Computed values

LDA gives AsSb2Te4 (space group R-3m) a lowest optical phonon frequency at Γ (imaginary shown as negative) of 46.96 cm^-1.

PBEsol predicts that Ag2Ba4AsP (space group P2/m) has a lowest optical phonon frequency at Γ (imaginary shown as negative) of 25.68 cm^-1.

r2SCAN predicts that TaCu2 (space group I4/mmm) has a lowest optical phonon frequency at Γ (imaginary shown as negative) of 142.9 cm^-1.

PET-MAD-S 1.6 (machine-learned potential) gives CuInSiSe4 (space group I-4) a lowest optical phonon frequency at Γ (imaginary shown as negative) of 64.27 cm^-1, an average κ_L at room temperature of 5.024 W/(m·K), a lattice thermal conductivity κ_⊥ (normal to c) at room temperature of 4.534 W/(m·K), a c-axis lattice thermal conductivity at room temperature of 6.003 W/(m·K) and an isotropic average of the lattice thermal conductivity tensor at room temperature in the absence of isotopic disorder of 5.080 W/(m·K).

PBEsol predicts that AlGa2AsSb2 (space group Imm2) (on the lattice of Ga2AlPSb2) has a lowest optical phonon frequency at Γ (imaginary shown as negative) of 52.29 cm^-1.

PBEsol gives Cu2Ni (space group I4/mmm) (-2.4% uniaxial strain along [110]) a lowest optical phonon frequency at Γ (imaginary shown as negative) of 153.7 cm^-1.

r2SCAN predicts that Bi2Ba2O2S3 (space group C2/m) (-2.25% biaxial strain in the (100) plane) has a lowest optical phonon frequency at Γ (imaginary shown as negative) of 47.39 cm^-1, a direction-averaged optical dielectric constant of 6.924 and a mean long-wavelength refractive index of 2.631.

SevenNet-0 (machine-learned potential) gives HfNb8 (space group I4/mmm) (on the lattice of Nb8V) a lowest optical phonon frequency at Γ (imaginary shown as negative) of 69.72 cm^-1.

LDA gives Pd3In2Sn3 (space group R-3m) a lowest optical phonon frequency at Γ (imaginary shown as negative) of -80.32 cm^-1.

r2SCAN predicts that CaSrO2 (space group P4/mmm) (at 2 GPa) has a lowest optical phonon frequency at Γ (imaginary shown as negative) of 157.0 cm^-1, an average κ_L at room temperature of 10.44 W/(m·K), a lattice thermal conductivity κ_⊥ (normal to c) at room temperature of 10.93 W/(m·K), a c-axis lattice thermal conductivity at room temperature of 9.443 W/(m·K) and an isotropic average of the lattice thermal conductivity tensor at room temperature in the absence of isotopic disorder of 10.53 W/(m·K).

PBEsol predicts that SrMgAg5 (space group I-4m2) (+1.5% uniaxial strain along [001]) has a lowest optical phonon frequency at Γ (imaginary shown as negative) of 65.02 cm^-1.

PET-OMAD-S (machine-learned potential) gives PtMo (space group Pmma) (+2.4% shear strain between [010] and [001]) a lowest optical phonon frequency at Γ (imaginary shown as negative) of 92.49 cm^-1.

r2SCAN predicts that AlHfTi6 (space group P-6m2) (-0.5% biaxial strain in the (0001) plane) has a lowest optical phonon frequency at Γ (imaginary shown as negative) of 77.06 cm^-1.

PBEsol gives Pt2Ta (space group Immm) a lowest optical phonon frequency at Γ (imaginary shown as negative) of 109.6 cm^-1, an electron-phonon coupling strength λ of 0.404 and an electron mean free path at room temperature of 9.143 nm.

rVV10 gives TiGeS2Se2 (space group C2/m) (on the lattice of SiGeS2Se2) a lowest optical phonon frequency at Γ (imaginary shown as negative) of 24.18 cm^-1.

PET-MAD-S 1.6 (machine-learned potential) predicts that M'-yttrium tantalate (space group P2/c) has a lowest optical phonon frequency at Γ (imaginary shown as negative) of 119.9 cm^-1.

HSE06 gives Cu5Sn (space group R32) a lowest optical phonon frequency at Γ (imaginary shown as negative) of 83.74 cm^-1.

HSE06 gives InCu2LaO4 (space group P-3m1) (+1.5% biaxial strain in the (0001) plane) a lowest optical phonon frequency at Γ (imaginary shown as negative) of 32.50 cm^-1.

PBEsol predicts that SnSi4C3Ge2 (space group Cm) has a lowest optical phonon frequency at Γ (imaginary shown as negative) of 86.41 cm^-1.

PET-OMAD-S (machine-learned potential) predicts that MgMo2O4 (space group Fd-3m) (at 12 GPa) has a lowest optical phonon frequency at Γ (imaginary shown as negative) of -382.2 cm^-1.

r2SCAN gives Sn2Si3Se6 (space group C2) a lowest optical phonon frequency at Γ (imaginary shown as negative) of -125.8 cm^-1.

PET-OMat-S (machine-learned potential) predicts that Sc2CdS4 (space group P-42m) has a lowest optical phonon frequency at Γ (imaginary shown as negative) of 68.01 cm^-1.

PBEsol gives Ir2Rh (space group Immm) a lowest optical phonon frequency at Γ (imaginary shown as negative) of 133.3 cm^-1, an electron-phonon coupling strength λ of 0.385 and an electron mean free path at room temperature of 8.131 nm.

SevenNet-0 (machine-learned potential) gives AlNi2Ti (space group P63/mmc) a lowest optical phonon frequency at Γ (imaginary shown as negative) of 60.48 cm^-1.